DFT results

r²SCAN gives MnNa2As (P4/nmm, tetragonal) a total magnetization of 0.00 μB per formula unit. PBE+U predicts that MgFeF5 (C2/c) has a total magnetization of 0.00 μB per formula unit. PBEsol predicts that L21 SnTiPd2 has a total magnetization of 0.00 μB per formula unit. PBEsol gives InVF3 (Pm-3m, cubic) a total magnetization of 0.00 μB per formula unit. r²SCAN predicts that LaY4N5 (R-3m) has a total magnetization of 0.00 μB per formula unit. r²SCAN gives NaGeAsO5 (Pbam, orthorhombic) a total magnetization of 0.00 μB per formula unit. MS2 gives Pd6SiAs (Pmc2_1, orthorhombic) a total magnetization of 0.00 μB per formula unit. PBE predicts that Si4B2O9F4 (P1) has a total magnetization of 0.00 μB per formula unit. r²SCAN+rVV10 gives rhombohedral SnTe a total magnetization of 0.00 μB per formula unit. r²SCAN+U gives Cu2CeSrO4 (P2/m, monoclinic) a total magnetization of 0.00 μB per formula unit. r²SCAN predicts that FeTi6As2 (P-62m, hexagonal) has a total magnetization of 0.00 μB per formula unit. r²SCAN predicts that Pd8Co2Si (P4/mmm, tetragonal) has a total magnetization of 0.00 μB per formula unit. r²SCAN gives TlZr2 (P6_3/mmc, hexagonal) a total magnetization of 0.00 μB per formula unit. PBEsol predicts that Ni2Pt7 (P-31m, trigonal) (remark: other calculations of this phase find no net moment) has a total magnetization of 3.21 μB per formula unit. r²SCAN predicts that Au6Hf11N6 (Cmcm, orthorhombic) has a total magnetization of 0.00 μB per formula unit. r²SCAN predicts that AgCu5Pt6O12 (P2/m) has a total magnetization of 0.00 μB per formula unit.